DFT results

Calculations on rhombohedral Rb$_{2}$NpI$_{6}$ [R-3] with HSE06 yield a theoretical band gap of 2.22 eV.